DFT results

r²SCAN+rVV10 predicts that TlMn$_2$Se$_4$ in #10 has an energy of formation of -0.65 eV per atom.